Computed values

- Zn2Si (Fm-3m), +1% biaxial strain parallel to (001): PET-MAD-S 1.6 (machine-learned potential) volume 17.0 Å³/atom
- AgCuIn2Te4 (I-4): r2SCAN and r2SCAN+rVV10 static dielectric constant 13.3